First-principles data

Compound  Space group  Method  Result
Mg$_{5}$N$_{2}$Te$_{2}$  Pbam  r²SCAN+rVV10  unit cell volume 322.4 Å³; number of atoms in the cell 18
CsBe4P3  P4/mmm  r²SCAN+rVV10  unit cell volume (Z = 1) 135.1 Å³
TaNb$_{4}$VN$_{6}$  P$\bar{6}$  GGA-PBEsol  volume of the conventional unit cell (Z = 1) 130.5 Å³; volume per atom 10.87 Å³
BaHOBr  P6$_{3}$mc  LAK  cell volume V (Z = 2) 192.7 Å³
TlPu2F8  C2/m  r²SCAN  unit cell volume 345.4 Å³; number of atoms in the cell 22
GaAl$_{2}$As$_{3}$  P3m1  GGA-PBEsol  unit-cell volume (Z = 1) 137.0 Å³
L21 Co$_{2}$VGa  -  revPBE  cell volume 194.7 Å³; number of formula units Z 4
BaNiSn  Pnma  r²SCAN  unit cell volume 300.7 Å³; number of atoms in the cell 12
sodium hexafluoroarsenate (NaAsF$_{6}$)  R$\bar{3}$  r²SCAN+rVV10  unit cell volume (hexagonal axes, 24 atoms) 305.5 Å³
ZrTiSn$_{2}$  Pmn2$_{1}$  DFT-LDA  volume of the conventional unit cell 165.2 Å³; number of formula units Z 2
La$_{2}$CdBi$_{4}$  P$\bar{4}$m2  r²SCAN+rVV10  unit cell volume 224.6 Å³; number of formula units Z 1
BeZnSiGeAs4  I-4  GGA-PBEsol  volume of the unit cell (Z = 2) 328.8 Å³
Cd$_{3}$Zn$_{2}$Al  Cmmm  r²SCAN  cell volume V (12 atoms) 231.4 Å³
Zr$_{4}$ZnCdN  P$\bar{1}$  HSE  cell volume V 261.3 Å³; number of atoms in the cell 14; volume per atom 18.67 Å³
MgHg3Se2Te2  P3m1  PET-OMat-S (machine-learned potential)  unit cell volume 266.0 Å³; number of formula units Z 1; volume per atom 33.25 Å³
AlGeBO$_{5}$  Pnnm  r²SCAN  unit cell volume 310.1 Å³; number of formula units Z 4
PbWTe$_{3}$  P$\bar{1}$  r²SCAN+rVV10  unit cell volume (Z = 4) 589.8 Å³
RbPbI$_{2}$Br  P4/mmm  SCAN  unit cell volume 234.4 Å³; number of formula units Z 1; volume per atom 46.87 Å³
ordered Sn$_{0.1}$Si$_{0.4}$Ge$_{0.5}$  I$\bar{4}$m2  r²SCAN  volume of the conventional unit cell 453.0 Å³; number of atoms in the cell 20
AgCrSe2  R3m  r²SCAN  unit cell volume (hexagonal axes, 12 atoms) 254.3 Å³
CaAg$_{2}$Sn$_{3}$  Immm  r²SCAN  cell volume V (24 atoms) 586.6 Å³
B11 TiAg  P4/nmm  MACE-MPA-0 (a learned potential that was trained on PBE), at its own relaxed structure and not DFT's  volume of the conventional unit cell (4 atoms) 70.36 Å³
Heusler Ni$_{2}$TaAl  -  r²SCAN  unit-cell volume (Z = 4) 208.6 Å³; volume per atom 13.04 Å³
beta-W-type Nb$_{3}$In  -  GGA-PBEsol  cell volume (Z = 2) 145.4 Å³